{"compound": "LaNiP", "space_group": "I41md", "method": "DFT-r2SCAN", "imaginary dielectric function ε2 (interband only) at 0.5 eV": 14, "imaginary dielectric function ε2 (interband only) at 0.75 eV": 15, "imaginary dielectric function ε2 (interband only) at 1 eV": 29, "imaginary dielectric function ε2 (interband only) at 1.25 eV": 26, "imaginary dielectric function ε2 (interband only) at 1.5 eV": 16, "imaginary dielectric function ε2 (interband only) at 2 eV": 17}
{"compound": "BaCu2Zn2As3 (barium copper zinc arsenide)", "space_group": "Cmcm", "method": "DFT-r2SCAN", "imaginary dielectric function ε2 (interband only) at 0.5 eV": 25, "imaginary dielectric function ε2 (interband only) at 0.75 eV": 15, "imaginary dielectric function ε2 (interband only) at 1 eV": 11, "imaginary dielectric function ε2 (interband only) at 1.25 eV": 5.3, "imaginary dielectric function ε2 (interband only) at 1.5 eV": 3.7, "imaginary dielectric function ε2 (interband only) at 2 eV": 5.6}
{"compound": "MgTiPd2Cu2Al2", "space_group": "P-4m2", "method": "DFT-r2SCAN", "imaginary dielectric function ε2 (interband only) at 3 eV": 17, "imaginary dielectric function ε2 (interband only) at 5 eV": 9.1}
{"compound": "BaPd4CuSb2", "space_group": "R-3m", "method": "DFT-r2SCAN", "imaginary dielectric function ε2 (interband only) at 0.5 eV": 51, "imaginary dielectric function ε2 (interband only) at 0.75 eV": 38, "imaginary dielectric function ε2 (interband only) at 1 eV": 22, "imaginary dielectric function ε2 (interband only) at 1.25 eV": 15, "imaginary dielectric function ε2 (interband only) at 1.5 eV": 11, "imaginary dielectric function ε2 (interband only) at 2 eV": 15}